{"formula": "Rb2SnAs2", "sg": "Ibam", "xc": "HSEsol", "computed direct gap E_g^dir [eV]": 1.80, "calculated density [g/cc]": 4.09, "energy above the convex hull of competing phases [meV per atom]": -27}
{"formula": "Ac2O2Se", "sg": "P-3m1", "xc": "PBE", "computed direct gap E_g^dir [eV]": 2.46}
{"formula": "MnThAsN", "sg": "P4/nmm", "xc": "r2SCAN", "computed direct gap E_g^dir [eV]": 1.12}
{"formula": "Rb2Ag2GeS4", "sg": "C2/c", "xc": "r2SCAN", "computed direct gap E_g^dir [eV]": 2.50}